First-principles data

## wurtzite-stannite Cu2HgGeS4, vacant S site (VS), crystallographic site 2a located at 0, 0.34, 0.09
r2SCAN with HSE06 band edges results
ZPL position for hole capture by a center of charge -1: 1.01 eV
structural relaxation energy after a defect of charge -1 captures a hole: 0.09 eV
peak photon energy emitted if hole capture by the -1 charge state is radiative: 0.92 eV
emission linewidth at 300 K for hole capture by the -1 charge state: 0.16 eV

## Ba2LaTaO6 (space group C2/m), substitutional Y impurity at the Ba site (YBa)
r2SCAN with HSE06 band edges results
remark: further charges may be stable
ZPL position for hole capture by a center of charge 0: 4.65 eV
structural relaxation energy after a defect of charge 0 captures a hole: 0.95 eV
average phonon energy for hole capture in charge state 0: 72 meV
Huang–Rhys factor S (lower bound, hole capture, q = 0): 13.2
classical barrier height E_b for nonradiative h⁺ capture at q = 0: 3.62 eV
peak photon energy emitted if hole capture by the 0 charge state is radiative: 3.70 eV

## DyMoO4Cl (space group C2/m), substitutional Mg impurity at the Dy site (MgDy)
r2SCAN with HSE06 band edges results
no-phonon line energy for electron trapping by the defect in charge state 0: 2.67 eV
Franck-Condon shift d_FC for capture of an electron by a center of charge 0: 1.42 eV
avg. phonon energy (e⁻ capture at q = 0): 35 meV
lower-bound Huang-Rhys factor for capture of an electron by the defect with charge 0: 40.1
classical barrier for electron capture by multiphonon emission at a center of charge 0: 0.28 eV
free-to-bound emission peak (radiative electron capture, initial q = 0): 1.25 eV

## Ba2WO3F4 (space group Cc), vacant F site (VF), crystallographic site 4a located at 0.32, 0.46, 0.06
r2SCAN with HSE06 band edges results
remark: further charges may be stable
ZPL position for hole capture by a center of charge 0: 4.23 eV
structural relaxation energy after a defect of charge 0 captures a hole: 1.03 eV
average phonon energy for hole capture in charge state 0: 80 meV
classical barrier height E_b for nonradiative h⁺ capture at q = 0: 2.47 eV
peak photon energy emitted if hole capture by the 0 charge state is radiative: 3.20 eV
emission linewidth at 300 K for hole capture by the 0 charge state: 0.71 eV

## Zn3TeS2 (space group Cc), S on the Zn site (SZn), crystallographic site 4a located at 0.04, 0.4, 0.03
r2SCAN with HSE06 band edges results
no-phonon line energy for electron trapping by the defect in charge state -1: 0.91 eV
Franck-Condon shift d_FC for capture of an electron by a center of charge -1: 0.31 eV
avg. phonon energy (e⁻ capture at q = -1): 26 meV
lower-bound Huang-Rhys factor for capture of an electron by the defect with charge -1: 12.2
classical barrier for electron capture by multiphonon emission at a center of charge -1: 0.29 eV
free-to-bound emission peak (radiative electron capture, initial q = -1): 0.60 eV

## Li2CaGeO4 (space group I-42m), vacant Li site (VLi)
r2SCAN with HSE06 band edges results
remark: further charges may be stable
no-phonon line energy for electron trapping by the defect in charge state 0: 4.66 eV
Franck-Condon shift d_FC for capture of an electron by a center of charge 0: 1.28 eV
avg. phonon energy (e⁻ capture at q = 0): 57 meV
lower-bound Huang-Rhys factor for capture of an electron by the defect with charge 0: 22.7
classical barrier for electron capture by multiphonon emission at a center of charge 0: 2.21 eV
free-to-bound emission peak (radiative electron capture, initial q = 0): 3.37 eV

## BaTiO3 (space group Amm2), interstitial Ba
r2SCAN with HSE06 band edges results
remark: By its imaginary polar vibration the perfect crystal would distort at 0 K, and these numbers are for the undistorted form
ZPL position for hole capture by a center of charge +1: 3.44 eV
average phonon energy for hole capture in charge state +1: 60 meV
peak photon energy emitted if hole capture by the +1 charge state is radiative: 2.85 eV
emission linewidth at 300 K for hole capture by the +1 charge state: 0.49 eV

## monoclinic YNbO4, vacant O site (VO), 8f lattice site located at 0.25, 0.47, 0.2
r2SCAN with HSE06 band edges results
remark: further charges may be stable
ZPL position for hole capture by a center of charge +1: 3.28 eV
structural relaxation energy after a defect of charge +1 captures a hole: 1.14 eV
average phonon energy for hole capture in charge state +1: 51 meV
Huang–Rhys factor S (lower bound, hole capture, q = +1): 22.6
peak photon energy emitted if hole capture by the +1 charge state is radiative: 2.14 eV

## Li5TlO4 (space group P4_2/nmc), substitutional N impurity at the O site (NO), on the 8g position, fractional coordinates 0.25, 0.64, 0.02
r2SCAN with HSE06 band edges results
no-phonon line energy for electron trapping by the defect in charge state 0: 1.10 eV
Franck-Condon shift d_FC for capture of an electron by a center of charge 0: 0.57 eV
avg. phonon energy (e⁻ capture at q = 0): 57 meV
lower-bound Huang-Rhys factor for capture of an electron by the defect with charge 0: 10.0
classical barrier for electron capture by multiphonon emission at a center of charge 0: 0.12 eV
free-to-bound emission peak (radiative electron capture, initial q = 0): 0.52 eV

## Sr3W2O9 (space group C2/c), substitutional C impurity at the O site (CO), 8f lattice site located at 0.24, 0.43, 0.26
r2SCAN with HSE06 band edges results
ZPL position for hole capture by a center of charge +1: 2.73 eV
structural relaxation energy after a defect of charge +1 captures a hole: 1.27 eV
average phonon energy for hole capture in charge state +1: 68 meV
Huang–Rhys factor S (lower bound, hole capture, q = +1): 18.7
classical barrier height E_b for nonradiative h⁺ capture at q = +1: 0.42 eV
peak photon energy emitted if hole capture by the +1 charge state is radiative: 1.45 eV

## Li2Ba2SbAs (space group P-6m2), Sb vacancy
r2SCAN+rVV10 with HSE06 band edges results
remark: further charges may be stable
no-phonon line energy for electron trapping by the defect in charge state +2: 0.96 eV
Franck-Condon shift d_FC for capture of an electron by a center of charge +2: 0.32 eV
avg. phonon energy (e⁻ capture at q = +2): 24 meV
lower-bound Huang-Rhys factor for capture of an electron by the defect with charge +2: 13.3
classical barrier for electron capture by multiphonon emission at a center of charge +2: 0.32 eV
free-to-bound emission peak (radiative electron capture, initial q = +2): 0.64 eV

## CuAu-I ordered InGaAs2 (space group P-4m2), interstitial As
r2SCAN+rVV10 with HSE06 band edges results
ZPL position for hole capture by a center of charge 0: 0.53 eV
structural relaxation energy after a defect of charge 0 captures a hole: 0.55 eV

## tetragonal CdP2, vacant Cd site (VCd)
r2SCAN with HSE06 band edges results
remark: further charges may be stable
no-phonon line energy for electron trapping by the defect in charge state -1: 1.30 eV
Franck-Condon shift d_FC for capture of an electron by a center of charge -1: 0.10 eV
free-to-bound emission peak (radiative electron capture, initial q = -1): 1.20 eV
emission linewidth at 300 K for electron capture by the -1 charge state: 0.17 eV

## ZrO2 (space group Pca21), interstitial Cu
DFT-HSE06 results
remark: further charges may be stable
no-phonon line energy for electron trapping by the defect in charge state +2: 3.41 eV
Franck-Condon shift d_FC for capture of an electron by a center of charge +2: 1.25 eV
free-to-bound emission peak (radiative electron capture, initial q = +2): 2.16 eV
emission linewidth at 300 K for electron capture by the +2 charge state: 0.74 eV

## Dy2O3 (space group Ia-3), Mg on Dy's site, site 8a at 0 0 0
r2SCAN with HSE06 band edges results
remark: further charges may be stable
no-phonon line energy for electron trapping by the defect in charge state 0: 4.33 eV
Franck-Condon shift d_FC for capture of an electron by a center of charge 0: 1.20 eV
avg. phonon energy (e⁻ capture at q = 0): 51 meV
lower-bound Huang-Rhys factor for capture of an electron by the defect with charge 0: 23.7
classical barrier for electron capture by multiphonon emission at a center of charge 0: 2.03 eV
free-to-bound emission peak (radiative electron capture, initial q = 0): 3.13 eV

## scheelite-type CaZnF4, Ca on the Zn site (CaZn)
r2SCAN with HSE06 band edges results
no-phonon line energy for electron trapping by the defect in charge state +1: 6.01 eV
Franck-Condon shift d_FC for capture of an electron by a center of charge +1: 2.84 eV
avg. phonon energy (e⁻ capture at q = +1): 53 meV
lower-bound Huang-Rhys factor for capture of an electron by the defect with charge +1: 53.3
classical barrier for electron capture by multiphonon emission at a center of charge +1: 0.88 eV
free-to-bound emission peak (radiative electron capture, initial q = +1): 3.17 eV

## Y4Zr3O12 (space group P-1), vacant Y site (VY), on the 2i (0.3, 0.13, 0.61) site
r2SCAN with HSE06 band edges results
remark: further charges may be stable
no-phonon line energy for electron trapping by the defect in charge state -2: 4.11 eV
Franck-Condon shift d_FC for capture of an electron by a center of charge -2: 1.39 eV
avg. phonon energy (e⁻ capture at q = -2): 49 meV
lower-bound Huang-Rhys factor for capture of an electron by the defect with charge -2: 28.1
classical barrier for electron capture by multiphonon emission at a center of charge -2: 1.34 eV
free-to-bound emission peak (radiative electron capture, initial q = -2): 2.73 eV

## alpha-Si3N4 (space group P31c), interstitial Al atom (Al_i)
DFT-HSE06 results
remark: further charges may be stable
no-phonon line energy for electron trapping by the defect in charge state +2: 3.76 eV
Franck-Condon shift d_FC for capture of an electron by a center of charge +2: 1.20 eV
free-to-bound emission peak (radiative electron capture, initial q = +2): 2.57 eV
emission linewidth at 300 K for electron capture by the +2 charge state: 0.70 eV

## Li6Ho(BO3)3 (space group P21/c), O vacancy, site 4e at 0.41 0.55 0.32
r2SCAN with HSE06 band edges results
ZPL position for hole capture by a center of charge 0: 3.38 eV
structural relaxation energy after a defect of charge 0 captures a hole: 1.72 eV
average phonon energy for hole capture in charge state 0: 92 meV
Huang–Rhys factor S (lower bound, hole capture, q = 0): 18.7
classical barrier height E_b for nonradiative h⁺ capture at q = 0: 0.40 eV
peak photon energy emitted if hole capture by the 0 charge state is radiative: 1.65 eV

## Bi2TeO6 (space group P2_1/c), substitutional F impurity at the O site (FO), Wyckoff 4e, x = 0.26, y = 0.78, z = 0.1
r2SCAN with HSE06 band edges results
ZPL position for hole capture by a center of charge -1: 2.80 eV
structural relaxation energy after a defect of charge -1 captures a hole: 1.28 eV
average phonon energy for hole capture in charge state -1: 49 meV
Huang–Rhys factor S (lower bound, hole capture, q = -1): 26.4
classical barrier height E_b for nonradiative h⁺ capture at q = -1: 0.45 eV
peak photon energy emitted if hole capture by the -1 charge state is radiative: 1.52 eV

## Cu2Ga2SeS3 (space group C2), interstitial H atom (H_i)
r2SCAN with HSE06 band edges results
remark: further charges may be stable
ZPL position for hole capture by a center of charge -1: 1.07 eV
structural relaxation energy after a defect of charge -1 captures a hole: 0.39 eV
classical barrier height E_b for nonradiative h⁺ capture at q = -1: 0.29 eV
peak photon energy emitted if hole capture by the -1 charge state is radiative: 0.67 eV

## NbS3-I, substitutional P impurity at the S site (PS), on the 2i (0.04, 0.13, 0.84) site
r2SCAN+rVV10 with HSE06 band edges results
ZPL position for hole capture by a center of charge -1: 0.93 eV
structural relaxation energy after a defect of charge -1 captures a hole: 0.20 eV
average phonon energy for hole capture in charge state -1: 29 meV
Huang–Rhys factor S (lower bound, hole capture, q = -1): 7.0
classical barrier height E_b for nonradiative h⁺ capture at q = -1: 0.65 eV
peak photon energy emitted if hole capture by the -1 charge state is radiative: 0.73 eV

## wurtz-stannite Ag2ZnSiS4, substitutional P impurity at the Si site (PSi)
r2SCAN with HSE06 band edges results
ZPL position for hole capture by a center of charge -1: 1.61 eV
structural relaxation energy after a defect of charge -1 captures a hole: 0.87 eV
average phonon energy for hole capture in charge state -1: 11 meV
Huang–Rhys factor S (lower bound, hole capture, q = -1): 81.9
classical barrier height E_b for nonradiative h⁺ capture at q = -1: 0.15 eV
peak photon energy emitted if hole capture by the -1 charge state is radiative: 0.73 eV

## ordered Cd0.5Zn0.5Se (space group Pmn2_1), Se on the Cd site (SeCd)
r2SCAN+rVV10 with HSE06 band edges results
remark: further charges may be stable
ZPL position for hole capture by a center of charge -2: 1.46 eV
structural relaxation energy after a defect of charge -2 captures a hole: 0.48 eV
average phonon energy for hole capture in charge state -2: 14 meV
Huang–Rhys factor S (lower bound, hole capture, q = -2): 35.5
classical barrier height E_b for nonradiative h⁺ capture at q = -2: 0.49 eV
peak photon energy emitted if hole capture by the -2 charge state is radiative: 0.98 eV

## Ta2O3(TeO3)2 (space group P2_1/c), substitutional Tb impurity at the Te site (TbTe), Wyckoff 4e, x = 0.46, y = 0.06, z = 0.83
r2SCAN with HSE06 band edges results
no-phonon line energy for electron trapping by the defect in charge state 0: 3.37 eV
Franck-Condon shift d_FC for capture of an electron by a center of charge 0: 1.67 eV
avg. phonon energy (e⁻ capture at q = 0): 58 meV
lower-bound Huang-Rhys factor for capture of an electron by the defect with charge 0: 28.6
classical barrier for electron capture by multiphonon emission at a center of charge 0: 0.43 eV
free-to-bound emission peak (radiative electron capture, initial q = 0): 1.70 eV

## LiScO2 (space group I41/amd), Cl on O's site
r2SCAN with HSE06 band edges results
remark: further charges may be stable
ZPL position for hole capture by a center of charge 0: 5.21 eV
structural relaxation energy after a defect of charge 0 captures a hole: 0.93 eV
average phonon energy for hole capture in charge state 0: 69 meV
Huang–Rhys factor S (lower bound, hole capture, q = 0): 13.5
classical barrier height E_b for nonradiative h⁺ capture at q = 0: 4.91 eV
peak photon energy emitted if hole capture by the 0 charge state is radiative: 4.28 eV

## P2N6H10S (space group P21/c), Br on S's site
r2SCAN+rVV10 with HSE06 band edges results
no-phonon line energy for electron trapping by the defect in charge state 0: 2.61 eV
Franck-Condon shift d_FC for capture of an electron by a center of charge 0: 1.49 eV
avg. phonon energy (e⁻ capture at q = 0): 81 meV
classical barrier for electron capture by multiphonon emission at a center of charge 0: 0.21 eV
free-to-bound emission peak (radiative electron capture, initial q = 0): 1.11 eV
emission linewidth at 300 K for electron capture by the 0 charge state: 0.86 eV

## CsNbB2O6 (space group Pmn2_1), substitutional Ba impurity at the Cs site (BaCs)
r2SCAN with HSE06 band edges results
remark: further charges may be stable
ZPL position for hole capture by a center of charge 0: 3.93 eV
structural relaxation energy after a defect of charge 0 captures a hole: 1.02 eV
average phonon energy for hole capture in charge state 0: 99 meV
classical barrier height E_b for nonradiative h⁺ capture at q = 0: 2.08 eV
peak photon energy emitted if hole capture by the 0 charge state is radiative: 2.91 eV
emission linewidth at 300 K for hole capture by the 0 charge state: 0.76 eV

## monoclinic GaTe (space group C2/m), O on Te's site, site 4i at 0.34 0 0.32
r2SCAN+rVV10 with HSE06 band edges results
ZPL position for hole capture by a center of charge -2: 1.29 eV
structural relaxation energy after a defect of charge -2 captures a hole: 0.99 eV
average phonon energy for hole capture in charge state -2: 7 meV
Huang–Rhys factor S (lower bound, hole capture, q = -2): 141.6
classical barrier height E_b for nonradiative h⁺ capture at q = -2: 0.02 eV

## ordered ZnTe0.25Se0.75 (space group P-43m), Te on the Zn site (TeZn)
r2SCAN+rVV10 with HSE06 band edges results
no-phonon line energy for electron trapping by the defect in charge state +1: 1.39 eV
Franck-Condon shift d_FC for capture of an electron by a center of charge +1: 0.45 eV
avg. phonon energy (e⁻ capture at q = +1): 19 meV
lower-bound Huang-Rhys factor for capture of an electron by the defect with charge +1: 24.1
classical barrier for electron capture by multiphonon emission at a center of charge +1: 0.50 eV
free-to-bound emission peak (radiative electron capture, initial q = +1): 0.95 eV

## HgCd3Cl8 (space group R-3m), Li on Hg's site
r2SCAN+rVV10 with HSE06 band edges results
remark: further charges may be stable
no-phonon line energy for electron trapping by the defect in charge state 0: 2.58 eV
Franck-Condon shift d_FC for capture of an electron by a center of charge 0: 1.54 eV
avg. phonon energy (e⁻ capture at q = 0): 26 meV
lower-bound Huang-Rhys factor for capture of an electron by the defect with charge 0: 59.3
classical barrier for electron capture by multiphonon emission at a center of charge 0: 0.18 eV
free-to-bound emission peak (radiative electron capture, initial q = 0): 1.04 eV

## leiteite (ZnAs2O4), substitutional N impurity at the O site (NO), Wyckoff 4e, x = 0.39, y = 0.63, z = 0.08
r2SCAN+rVV10 with HSE06 band edges results
no-phonon line energy for electron trapping by the defect in charge state 0: 3.12 eV
Franck-Condon shift d_FC for capture of an electron by a center of charge 0: 0.84 eV
avg. phonon energy (e⁻ capture at q = 0): 57 meV
lower-bound Huang-Rhys factor for capture of an electron by the defect with charge 0: 14.8
classical barrier for electron capture by multiphonon emission at a center of charge 0: 1.54 eV
free-to-bound emission peak (radiative electron capture, initial q = 0): 2.28 eV